Computed values

[PBE] aluminum gallium oxide (AlGa3O6) [R3]: unit cell volume (hexagonal axes) = 291.6 Å³, number of atoms in the cell = 30
[r2SCANh] ZnBe4O5 [I-4]: unit cell volume = 152.4 Å³, number of atoms in the cell = 20
[MACE-MPA-0 (machine-learned potential)] cadmium mercury oxide (Cd3HgO4) [C2/m]: unit cell volume (16 atoms) = 230.6 Å³, volume per atom = 14.41 Å³
[SCAN] L12 TiIr3 [Pm-3m]: unit cell volume = 54.97 Å³, number of formula units Z = 1
[r2SCAN] wurtzite BeSe: unit cell volume (Z = 2) = 69.09 Å³, volume per atom = 17.27 Å³
[HSE06+D3] CaIn(OH)S2 [P-3m1]: unit cell volume (12 atoms) = 204.5 Å³
[LDA] Ca3SiO [Imma]: unit cell volume = 391.3 Å³, number of formula units Z = 4
[SevenNet-0+D3(BJ) (machine-learned potential)] Ca2OCl2 [Cmmm]: unit cell volume (Z = 2) = 200.3 Å³, volume per atom = 20.03 Å³
[optB88-vdW] mercury indium sulfide (HgIn2S4) [Fd-3m]: unit cell volume (Z = 8) = 1342 Å³
[MACE-MPA-0 (machine-learned potential)] TaCu2 [Fd-3m]: unit cell volume (Z = 8) = 328.0 Å³
[r2SCAN] rock-salt TiO: unit cell volume (8 atoms) = 79.12 Å³, volume per atom = 9.890 Å³
[BEEF-vdW] intermetallic PtPd2 [I4/mmm]: unit cell volume (Z = 2) = 94.63 Å³, volume per atom = 15.77 Å³